Calculated properties

Calculations on TiV2Mn [Immm, no. 71] with r2SCAN meta-GGA yield a ratio of the second-largest to the largest principal plasma energy of 0.82, a solar absorptance α_s (flat surface) of 38 %, a luminous transmittance in daylight (200 nm film) of 0.00 %, a LSPR quality factor −ε′/ε″ (λ = 555 nm) of 0.00, a power reflection coefficient at 555 nm of 59 % and a polarization-dependent reflectance difference (555 nm) of 4 points.
Calculations on FrNaFe2Cl8 [C2/m, no. 12] with HSE06 hybrid DFT yield a highest Fe on-site moment magnitude within atom-centered spheres of 3.94 μB and a highest Cl on-site moment magnitude within atom-centered spheres of 0.15 μB.
Calculations on chalcopyrite ZnGeAs2 [I-42d, no. 122] (2 GPa) with HISS+SOC yield a calculated bandgap energy of 1.61 eV. In the lab, ZnGeAs2 (chalcopyrite, I-42d) at ambient pressure shows a band gap of 1.15 eV (300 K).
With r2SCAN meta-GGA, we obtain for Zr6Co2Ru [Immm] a D(E_F) of 0.92 per eV per atom.
With r²SCAN+rVV10, we obtain for Ba3Au2As4 [C2/m, no. 12] an optical dielectric constant (real part, 633 nm) of 7.3 and an imaginary dielectric function ε_2(633 nm) of 9.8.
Calculations on C22H28Cd3N2O14P2 [P-1] with r²SCAN+rVV10 yield a bulk modulus B of 31 GPa.
With r2SCAN meta-GGA, we obtain for SrAg8Ga4 [I4/mmm, no. 139] a mean Bader basin volume V_Bader of Sr of 18.3 Å^3, a mean Bader basin volume V_Bader of Ag of 19.3 Å^3 and a mean Bader basin volume V_Bader of Ga of 16.1 Å^3.
With r2SCAN meta-GGA, we obtain for the (001) surface of CuAg5 [P4/mmm] (ending in Ag over Ag, Ag, Ag and Cu and, on the other side, ending in Ag over Cu) a mean specific surface energy of 0.98 J/m² and a mean tensile surface stress averaged over in-plane directions of 1.3 N/m.